DFT results

NdBi$_2$O$_4$Cl [#123], at 600 K by r2SCAN => cubic-to-harmonic force ratio in percent at classical thermal displacements 22, 100 × τ$_{4ph}$⁻¹/τ$_{total}$⁻¹ for heat-carrying modes 18, percentage contribution of tunneling to thermal conductivity 12